Computed values

Calculations on β-Cu5O2(SeO3)2Cl2 with r2SCAN shifted to the HSE06 gap yield a refractive index at 589 nm (along b) of 2.09, a refractive index at 589 nm (at 26° from a) of 2.10 and a refractive index at 589 nm (at 17° from c) of 2.20.
Calculations on TaFeRuGe in F-43m with r2SCAN meta-GGA yield a mean Bader charge (Ta) of 1.19 e, a mean Bader charge (Fe) of -0.06 e, a mean Bader charge (Ru) of -0.96 e and a mean Bader charge (Ge) of -0.18 e.
Calculations on Sr5Si3H in I4/mcm, No. 140 with r2SCAN meta-GGA yield a states at the Fermi level per eV per atom of its element (Sr 4d) of 0.32, a states at the Fermi level per eV per atom of its element (Si 3p) of 0.77 and a states at the Fermi level per eV per atom of its element (H 1s) of 0.004.
With r2SCAN meta-GGA, we obtain for La3Cu2Zn2Si4 in Immm (remark: metallic, and in good metals electrons carry most of the heat) a bulk over shear modulus of 1.45, a longitudinal sound speed of 5.42 km/s, a transverse sound speed of 3.25 km/s, a mean sound speed of 3.59 km/s, a Debye temperature of 395 K and a minimum lattice thermal conductivity of 0.90 W/(m K).